[r2SCAN] Co2Ga9Y3 [Immm]: volume = 17.1 Å3/atom
[r2SCAN] VRh2 [Pnma], (100) surface, 10.3 Å film: density of states N(E) averaged over approximately E_F ± 0.2 eV = 0.941 states/eV per atom
[r2SCAN with HSE06 band edges] BaZn(BO3)F [P-6], O on F's site, in the growth that favours it most: formation energy E_f of the defect with charge +1 for a Fermi level at the top of the valence band = 0.19 eV, formation energy E_f of the defect with charge 0 for a Fermi level at the top of the valence band = 1.04 eV, formation energy E_f of the defect with charge -1 for a Fermi level at the top of the valence band = 2.94 eV
[r2SCAN] CaCoSi [P4/nmm]: intrinsic resistivity at 300 K = 21.0 μΩ-cm
[HSE06] HgLiO [C2/m]: computed band gap = 2.28 eV
[MACE-MPA-0 (machine-learned potential)] Cd3Tl2Sb3 [P-1], Se substituting for Sb (next to 3 Cd and 1 Sb), 1 in 12: energy of substitution = -0.55 eV
[HSE06] Cu3MgV4O14 [P1]: maximum absolute site-projected moment within Cu spheres = 0.76 Bohr magnetons
[r2SCAN+D3(BJ)] O3S [P2_1/c], +2.25% biaxial strain in the (001) plane (remark: without LO-TO splitting): maximum zone-center phonon frequency (no LO-TO splitting) = 1525 cm⁻¹
[r2SCAN] Mg5Zr [P4/mmm]: width of the hyperbolic region = 0.00 eV, mean interband ε″ (800–2500 nm) = 55
[PBEsol] Zr6RhSb2 [P31m]: density of states N(E) averaged over approximately E_F ± 0.4 eV = 0.807 states/eV per atom
[r2SCAN with spin–orbit coupling] Hf2Mg3N6Zr [C2/m], CB electrons: absolute Seebeck coefficient S(T = 300 K) at doping level N = 1e+18 cm⁻³ = -493 uV/K, absolute Seebeck coefficient S(T = 300 K) at doping level N = 1e+19 cm⁻³ = -297 uV/K, absolute Seebeck coefficient S(T = 300 K) at doping level N = 1e+20 cm⁻³ = -123 uV/K, absolute Seebeck coefficient S(T = 300 K) at doping level N = 1e+21 cm⁻³ = -32 uV/K
[r2SCAN+rVV10] Rb2SnBr4 [Cmmm]: hole effective mass along the c axis = 2.4 m_e, m_h* (∥ b) = 5.1 m_e, hole effective mass along the a axis = 9.7 m_e